Computed values

r2SCAN+rVV10 predicts that Ti3ZrSe8 in R-3m has an atomic volume of 24 Å3/atom.

r²SCAN predicts that Pt4Ni3Ti2 in C2/m has a calculated band gap of 0.0 eV.